Ba3TiTa2O9 (space group P-1) by r²SCAN+U => magnitude of m$_{s}$(Ti) with SOC 1.07 Bohr magnetons
UCe$_{2}$Rb$_{3}$Se$_{6}$ (space group No. 12) by r²SCAN+rVV10 => magnitude of m$_{s}$(Ce) with SOC 1.04 Bohr magnetons, magnitude of m$_{s}$(U) with SOC 2.51 Bohr magnetons, total spin magnetization with SOC 4.87 μB per formula unit
Co$_{2}$TlK$_{3}$F$_{9}$ (space group No. 164) by r²SCAN+U => magnitude of m$_{s}$(Tl) with SOC 0.19 Bohr magnetons, magnitude of m$_{s}$(Co) with SOC 2.57 Bohr magnetons
BaCuCmO2(BO3) (space group P4bm) by r²SCAN => magnitude of m$_{s}$(Cu) with SOC 0.51 Bohr magnetons, size of the spin moment μ$_{S}$ per curium atom with spin-orbit interaction included 6.33 Bohr magnetons
PdRbTeO$_{6}$ (space group No. 149) by r²SCAN => magnitude of m$_{s}$(Pd) with SOC 0.24 Bohr magnetons, total spin magnetization with SOC 1.00 μB per formula unit
LiPtF6 (space group P-31c) by r²SCAN => magnitude of m$_{s}$(Pt) with SOC 0.16 Bohr magnetons, total spin magnetization with SOC 0.38 μB per formula unit
ReAc$_{2}$O$_{6}$ (space group No. 14) by r²SCAN => magnitude of m$_{s}$(Re) with SOC 0.38 Bohr magnetons
Sr2NiIrO6 (space group Fm-3m) by r²SCAN+U => magnitude of m$_{s}$(Ni) with SOC 1.72 Bohr magnetons, magnitude of m$_{s}$(Ir) with SOC 1.09 Bohr magnetons, magnitude of m$_{s}$(O) with SOC 0.19 Bohr magnetons
KYbGeSe4 (space group P21) by r²SCAN+rVV10 => magnitude of m$_{s}$(Yb) with SOC 0.55 Bohr magnetons
Zr$_{2}$CrTl$_{2}$Se$_{6}$ (space group No. 12) by r²SCAN+rVV10 => magnitude of m$_{s}$(Cr) with SOC 3.37 Bohr magnetons
AlReCl8 (space group Cmcm) by r²SCAN+rVV10 => magnitude of m$_{s}$(Re) with SOC 1.05 Bohr magnetons, total spin magnetization with SOC 1.95 μB per formula unit
ordered MnTe$_{0.75}$Se$_{0.25}$ (space group No. 187) by r²SCAN => magnitude of m$_{s}$(Mn) with SOC 4.35 Bohr magnetons
Mn$_{3}$Tl$_{2}$CsCl$_{9}$ (space group No. 166) by r²SCAN+U+rVV10 => magnitude of m$_{s}$(Mn) with SOC 4.43 Bohr magnetons
Rh2PdPt3 (space group P4/mmm) by r²SCAN => magnitude of m$_{s}$(Rh) with SOC 0.70 Bohr magnetons
NiPt2Ag (space group P4/mmm) by r²SCAN => magnitude of m$_{s}$(Ni) with SOC 1.07 Bohr magnetons, magnitude of m$_{s}$(Pt) with SOC 0.28 Bohr magnetons, total spin magnetization with SOC 1.55 μB per formula unit
VNb$_{3}$Ra$_{4}$O$_{12}$ (space group No. 229) by r²SCAN+U => magnitude of m$_{s}$(V) with SOC 2.06 Bohr magnetons, total spin magnetization with SOC 2.00 μB per formula unit
Pu$_{2}$O$_{9}$As$_{2}$ (space group No. 20) by r²SCAN+U => magnitude of m$_{s}$(Pu) with SOC 3.27 Bohr magnetons, total spin magnetization with SOC 7.69 μB per formula unit
NpFe$_{2}$Ba$_{3}$O$_{9}$ (space group No. 164) by r²SCAN+U => magnitude of m$_{s}$(Fe) with SOC 3.87 Bohr magnetons, magnitude of m$_{s}$(Np) with SOC 1.08 Bohr magnetons
Sr$_{8}$GeBi$_{5}$ (space group No. 82) by r²SCAN+rVV10 => magnitude of m$_{s}$(Ge) with SOC 0.61 Bohr magnetons
NpRhTlS$_{3}$ (space group No. 11) by r²SCAN+rVV10 => magnitude of m$_{s}$(Rh) with SOC 0.18 Bohr magnetons, magnitude of m$_{s}$(Np) with SOC 2.95 Bohr magnetons
PaNaCsS$_{3}$ (space group No. 11) by r²SCAN+rVV10 => magnitude of m$_{s}$(Pa) with SOC 0.81 Bohr magnetons, total spin magnetization with SOC 0.92 μB per formula unit
MnHfN2 (space group I41/amd) by r²SCAN => magnitude of m$_{s}$(Mn) with SOC 3.86 Bohr magnetons, total spin magnetization with SOC 4.44 μB per formula unit
Ir$_{2}$ZnBa$_{4}$O$_{10}$ (space group No. 36) by r²SCAN => magnitude of m$_{s}$(Ir) with SOC 0.70 Bohr magnetons
Li2UMoO6 (space group P1) by r²SCAN+U => magnitude of m$_{s}$(Mo) with SOC 1.05 Bohr magnetons